{"compound": "MgCuIn", "space_group": "P-62m", "method": "DFT (r2SCAN)", "free-carrier plasma energy without interband screening [eV]": 6.25, "smallest eigenvalue of the unscreened plasma frequency tensor [eV]": 5.92, "lowest plasmon energy [eV]": 11.80, "−ε′/ε″ (633 nm)": 0.28, "solar-weighted absorptance of an optically thick sample [%]": 24, "luminous transmittance T_lum for a 10 nm thin film [%]": 13}
{"compound": "monoclinic Mg2HfNbN4", "space_group": "P2/m", "method": "DFT (r2SCAN)", "free-carrier plasma energy without interband screening [eV]": 4.00, "smallest eigenvalue of the unscreened plasma frequency tensor [eV]": 2.91, "lowest plasmon energy [eV]": 1.71, "width Δ(ħω) of the transparency band above the plasmon [eV]": 0.96, "solar-weighted absorptance of an optically thick sample [%]": 63, "luminous transmittance T_lum for a 10 nm thin film [%]": 88}
{"compound": "tetragonal Ta2Ru3", "space_group": "I4/mmm", "method": "DFT (r2SCAN)", "free-carrier plasma energy without interband screening [eV]": 2.95, "smallest eigenvalue of the unscreened plasma frequency tensor [eV]": 2.09, "lowest plasmon energy [eV]": 16.24, "solar-weighted absorptance of an optically thick sample [%]": 43, "luminous transmittance T_lum for a 10 nm thin film [%]": 15, "hyperbolic bandwidth [eV]": 0.00}
{"compound": "tetragonal TaVW6", "space_group": "P4/mmm", "method": "DFT (r2SCAN)", "free-carrier plasma energy without interband screening [eV]": 6.82, "lowest plasmon energy [eV]": 15.71, "−ε′/ε″ (633 nm)": 0.07, "solar-weighted absorptance of an optically thick sample [%]": 37, "luminous transmittance T_lum for a 10 nm thin film [%]": 20, "hyperbolic bandwidth [eV]": 0.00}
{"compound": "SrAu8Zn4", "space_group": "I4/mmm", "method": "DFT (r2SCAN)", "free-carrier plasma energy without interband screening [eV]": 5.97, "smallest eigenvalue of the unscreened plasma frequency tensor [eV]": 5.83, "−ε′/ε″ (633 nm)": 1.4, "solar-weighted absorptance of an optically thick sample [%]": 22, "luminous transmittance T_lum for a 10 nm thin film [%]": 28, "hyperbolic bandwidth [eV]": 0.00}
{"compound": "orthorhombic LaNiAuAl5", "space_group": "Imm2", "method": "DFT (r2SCAN)", "free-carrier plasma energy without interband screening [eV]": 4.66, "smallest eigenvalue of the unscreened plasma frequency tensor [eV]": 4.35, "lowest plasmon energy [eV]": 14.67, "solar-weighted absorptance of an optically thick sample [%]": 42, "luminous transmittance T_lum for a 10 nm thin film [%]": 15, "hyperbolic bandwidth [eV]": 0.00}
{"compound": "cubic Pd2ZnIn", "space_group": "Fm-3m", "method": "DFT (r2SCAN)", "free-carrier plasma energy without interband screening [eV]": 8.17, "lowest plasmon energy [eV]": 12.04, "−ε′/ε″ (633 nm)": 2.5, "solar-weighted absorptance of an optically thick sample [%]": 25, "luminous transmittance T_lum for a 10 nm thin film [%]": 63, "avg. Im ε_inter for λ from 800 to 2500 nm": 2.7}
{"compound": "cubic TiWMoMn", "space_group": "F-43m", "method": "DFT (r2SCAN)", "free-carrier plasma energy without interband screening [eV]": 5.22, "lowest plasmon energy [eV]": 10.80, "solar-weighted absorptance of an optically thick sample [%]": 39, "luminous transmittance T_lum for a 10 nm thin film [%]": 13, "avg. Im ε_inter for λ from 800 to 2500 nm": 40}